{"compound": "magnesium manganese oxide MgMn₄O₈", "space_group": "No. 166", "method": "r2SCAN+U", "unit cell volume (hexagonal axes, Z = 3) [Å³]": 437.2}
{"compound": "copper(II) aluminate spinel", "method": "SevenNet-0 (machine-learned potential)", "unit cell volume (Z = 8) [Å³]": 543.8}
{"compound": "TmLa₂O₄I", "space_group": "No. 123", "method": "SevenNet-l3i5 (machine-learned potential)", "unit cell volume (8 atoms) [Å³]": 158.8, "volume per atom [Å³]": 19.85}
{"compound": "Sc₂GeTe", "space_group": "No. 194", "method": "GGA-PBEsol", "unit cell volume (8 atoms) [Å³]": 180.1}
{"compound": "magnesium niobium molybdenum boride MgNb₂MoB₄", "space_group": "No. 156", "method": "r²SCAN", "unit cell volume [Å³]": 93.36, "number of atoms in the cell": 8}
{"compound": "magnesium zinc oxide Mg₃ZnO₄", "space_group": "No. 166", "method": "GGA-PBE", "unit cell volume (hexagonal axes, 24 atoms) [Å³]": 234.3}
{"compound": "Ni2NbAl", "space_group": "Fm-3m", "method": "B3LYP", "unit cell volume [Å³]": 216.0, "number of formula units Z": 4}
{"compound": "TaCu₃Al₂ intermetallic", "space_group": "No. 194", "method": "GGA-PBEsol", "unit cell volume (Z = 2) [Å³]": 161.9}
{"compound": "Li₂MgSiS₄", "space_group": "No. 33", "method": "r²SCAN", "unit cell volume (Z = 4) [Å³]": 650.9}
{"compound": "WCuAl4", "space_group": "I4/mmm", "method": "OFR2", "unit cell volume [Å³]": 209.3, "number of atoms in the cell": 12, "volume per atom [Å³]": 17.44}
{"compound": "K2BaMo2O8", "space_group": "R-3m", "method": "r²SCAN", "unit cell volume (hexagonal axes, Z = 3) [Å³]": 667.7}
{"compound": "copper zinc lead sulfide Cu₂ZnPbS₄", "space_group": "No. 121", "method": "PET-OMAD-S (machine-learned potential)", "unit cell volume (Z = 2) [Å³]": 322.0}
{"compound": "L12 TiPd₃", "method": "WC", "unit cell volume [Å³]": 57.99, "number of formula units Z": 1, "volume per atom [Å³]": 14.50}
{"compound": "CuAgAuIn intermetallic", "space_group": "No. 216", "method": "r²SCAN", "unit cell volume [Å³]": 272.6, "number of atoms in the cell": 16}
{"compound": "CdI2-type CaI2", "space_group": "P-3m1", "method": "rVV10", "unit cell volume [Å³]": 120.0, "number of atoms in the cell": 3}
{"compound": "iron chromium telluride FeCrTe₅", "space_group": "No. 58", "method": "r2SCAN+rVV10", "unit cell volume (28 atoms) [Å³]": 732.8}
{"compound": "thallium magnesium indium chloride TlMgInCl₆", "space_group": "No. 149", "method": "vdW-DF2", "unit cell volume [Å³]": 273.5, "number of atoms in the cell": 9, "volume per atom [Å³]": 30.38}
{"compound": "GaAl₃As₂P₂", "space_group": "No. 156", "method": "HSE", "unit cell volume (8 atoms) [Å³]": 173.5}
{"compound": "A15 Cr₃Pt", "space_group": "No. 223", "method": "MACE-MPA-0 (machine-learned potential)", "unit cell volume [Å³]": 103.9, "number of formula units Z": 2}
{"compound": "β-elemental tantalum", "space_group": "No. 136", "method": "r²SCAN", "unit cell volume [Å³]": 552.9, "number of atoms in the cell": 30}
{"compound": "ScGaN2", "space_group": "P3m1", "method": "PET-MAD-S 1.6 (machine-learned potential)", "unit cell volume [Å³]": 51.49, "number of formula units Z": 1}
{"compound": "titanium ruthenium phosphide TiRuP", "space_group": "No. 189", "method": "GGA-PBEsol", "unit cell volume (Z = 3) [Å³]": 121.1}
{"compound": "PtCu₈ intermetallic", "space_group": "No. 139", "method": "r²SCAN", "unit cell volume [Å³]": 215.3, "number of atoms in the cell": 18}
{"compound": "WTaO4", "space_group": "P-421m", "method": "GGA-PBE", "unit cell volume (Z = 2) [Å³]": 140.4}
{"compound": "Na2NpO2F4", "space_group": "C2/m", "method": "r²SCAN", "unit cell volume [Å³]": 252.0, "number of formula units Z": 2}
{"compound": "YAuZn intermetallic", "space_group": "No. 62", "method": "GGA-PBEsol", "unit cell volume (12 atoms) [Å³]": 236.7}
{"compound": "Ga₄NPAs₂", "space_group": "No. 115", "method": "r²SCAN", "unit cell volume [Å³]": 150.8, "number of formula units Z": 1, "volume per atom [Å³]": 18.84}
{"compound": "ZrNiGe", "space_group": "Pnma", "method": "GGA-PBEsol", "unit cell volume [Å³]": 182.7, "number of formula units Z": 4}
{"compound": "Ag2PbPBr", "space_group": "Cmmm", "method": "PET-OMAD-S (machine-learned potential)", "unit cell volume [Å³]": 240.3, "number of formula units Z": 2, "volume per atom [Å³]": 24.03}
{"compound": "Pd5Hg", "space_group": "C2/m", "method": "HISS", "unit cell volume (Z = 2) [Å³]": 188.7}
{"compound": "Fe5Pt4Ni4", "space_group": "I4/m", "method": "GGA-PBEsol", "unit cell volume (Z = 2) [Å³]": 322.0}
{"compound": "strontium iridium germanide SrIrGe", "space_group": "No. 194", "method": "r²SCAN", "unit cell volume (Z = 2) [Å³]": 141.8}